DFT results

- Cd4TeSe3 (space group P-43m): r2SCAN+rVV10 bulk modulus 51 GPa